Calculated properties

According to HSE06, BaSrIn4O8 (space group P-31m, trigonal) has a volume of the unit cell of 246.4 Å³ and a number of atoms in the cell of 14.

According to MACE-MPA-0 (machine-learned potential), Bi2FeAlO6 (space group C2/m, monoclinic) has a volume of the unit cell of 243.0 Å³ and a number of atoms in the cell of 20.

According to BEEF-vdW, WS2 (space group R-3m, rhombohedral) has a volume of the unit cell (hexagonal axes) of 174.7 Å³ and a number of formula units Z of 3.

At the PBEsol level, SrPdMnGe2 (space group F222) shows a volume of the unit cell (20 atoms) of 380.6 Å³.

At the HSE06 level, K3BSe3 (space group R3m, rhombohedral) shows a volume of the unit cell (hexagonal axes, Z = 3) of 748.4 Å³.

According to r²SCAN, Hf5Co2Te2 (space group Cmcm, orthorhombic) has a volume of the unit cell (36 atoms) of 729.7 Å³.

At the SCAN+rVV10 level, Sn2C3Si3 (space group Amm2) shows a volume of the unit cell (Z = 2) of 240.9 Å³.

At the PBE+D3(BJ) level, Se (space group Pm-3m) shows a volume of the unit cell (1 atom) of 21.77 Å³.

According to r2SCAN+rVV10, MgCoCuZn2As3 (space group P-3m1, trigonal) has a volume of the unit cell of 285.1 Å³ and a number of formula units Z of 2.

According to PBEsol, tetragonal AgGaS2 has a volume of the unit cell (16 atoms) of 334.8 Å³.

At the PET-OMat-S (machine-learned potential) level, Zr10MoW (space group P-1) shows a volume of the unit cell (12 atoms) of 262.6 Å³.

According to r²SCAN, Dy2MgGe2 (space group P4/mbm, tetragonal) has a volume of the unit cell (Z = 2) of 221.2 Å³.

According to vdW-DF-cx, Rb2NaLiS2 (space group P-4m2, tetragonal) has a volume of the unit cell of 153.7 Å³ and a number of atoms in the cell of 6.

At the r2SCAN+U level, LaCoInO5 (space group C2/c, monoclinic) shows a volume of the unit cell of 937.0 Å³ and a number of atoms in the cell of 64.

At the r²SCAN level, Y2Cr4Si3C3 (space group C2/c) shows a volume of the unit cell of 618.7 Å³ and a number of atoms in the cell of 48.

At the vdW-DF-C09 level, TiSi2O6 (space group C2, monoclinic) shows a volume of the unit cell of 233.1 Å³ and a number of atoms in the cell of 18.

At the r²SCAN level, Cu3In (space group P63/mmc) shows a volume of the unit cell (Z = 2) of 111.2 Å³.

At the r²SCAN level, Sr3S2Se (space group P-3m1, trigonal) shows a volume of the unit cell (6 atoms) of 172.3 Å³.

At the r²SCAN level, Sr2Ca6P (space group Fm-3m, cubic) shows a volume of the unit cell (36 atoms) of 1509 Å³ and a volume per atom of 41.93 Å³.

At the r²SCAN level, Ba2MnIrSi2 (space group P-4m2, tetragonal) shows a volume of the unit cell of 169.1 Å³ and a number of atoms in the cell of 6.

At the PW91 level, Sr2HfTiO6 (space group Fm-3m, cubic) shows a volume of the unit cell of 528.4 Å³ and a number of formula units Z of 4.

At the r²SCAN level, TmPS (space group Pnma, orthorhombic) shows a volume of the unit cell (Z = 8) of 456.5 Å³ and a volume per atom of 19.02 Å³.

According to PBEsol, ScCuSn (space group F-43m) has a volume of the unit cell of 232.7 Å³ and a number of atoms in the cell of 12.

At the r²SCAN level, ZrMnSi (space group Pnma) shows a volume of the unit cell of 194.8 Å³, a number of formula units Z of 4 and a volume per atom of 16.23 Å³.